DFT results

Compound; Space group; Theory; Result
LuCuB5O10; Ibam; r2SCAN+U; "quadrupole coupling size (Cu) 96.9 MHz; highest NQR line (Cu) 48.6 MHz"
La4GeSbSe2; P2/m; r2SCAN+rVV10; "quadrupole coupling size (Sb) 29.7 MHz; highest NQR line (Sb) 8.18 MHz"
MnPd5S; P4/mmm; DFT-r2SCAN; "quadrupole coupling size (S) 1.12 MHz; highest NQR line (S) 0.560 MHz"
chromium ruthenium arsenide CrRuAs2; Pmn21, orthorhombic; DFT-r2SCAN; "quadrupole coupling size (Ru) 22.0 MHz; highest NQR line (Ru) 5.82 MHz"
Sr2Pd6AlP; R-3m; DFT-r2SCAN; "quadrupole coupling size (Al) 21.2 MHz; highest NQR line (Al) 6.35 MHz; field gradient Vzz (P) 2.70 ×10²¹ V/m²; field gradient's asymmetry (P) 0.00"
RbScW2O8; P-3m1; DFT-r2SCAN; "quadrupole coupling size (Sc) 4.85 MHz; highest NQR line (Sc) 1.04 MHz; field gradient Vzz (W) 4.42 ×10²¹ V/m²; field gradient's asymmetry (W) 0.00"
TiMnCo2Ir2Ga2; P-4m2; DFT-r2SCAN; "quadrupole coupling size (Mn) 2.39 MHz; highest NQR line (Mn) 0.716 MHz; field gradient Vzz (Co) -1.67 ×10²¹ V/m²; quadrupole coupling size (Co) 16.9 MHz; highest NQR line (Co) 3.62 MHz"
intermetallic LaHfZn17; R3m, rhombohedral; DFT-r2SCAN; "quadrupole coupling size (Hf) 207 MHz; highest NQR line (Hf) 44.4 MHz"